DFT results

formula & space group & theory & heat of formation [eV atom⁻¹] \\
\hline
Ti$_{4}$Ta$_{2}$Al$_{3}$N$_{3}$ & C2/c & r2SCAN meta-GGA & -1.1 \\
BaTiP$_{2}$ & Cmcm & PET-OMAD-S (machine-learned potential) & -1.0 \\
chalcopyrite MgSiP$_{2}$ & - & r2SCAN meta-GGA & -0.5 \\
ZrPd$_{12}$Au$_{6}$ & R-3 & r2SCAN meta-GGA & -0.3 \\
Mg$_{2}$Be$_{3}$S$_{2}$Se$_{3}$ & R3m & BEEF-vdW & -1.0 \\
RhGeRuO$_{6}$ & P4$_{2}$nm & r2SCAN meta-GGA & -1.3 \\
MgCdZn$_{2}$O$_{4}$ & P3m1 & DFT (PBEsol) & -1.6 \\
NiAs-type IrSn & P63/mmc & r2SCAN meta-GGA & -0.3 \\
HfZr$_{5}$Zn$_{6}$ & Cmmm & r2SCAN meta-GGA & -0.3 \\
Zr$_{3}$PtPdNiSi$_{3}$ & P-62m & r2SCAN meta-GGA & -0.9 \\
ZrCoGa & Imma & r2SCAN meta-GGA & -0.4 \\
NiAuSn$_{2}$ & P2$_{1}$/m & HSE06 hybrid DFT & -0.1 \\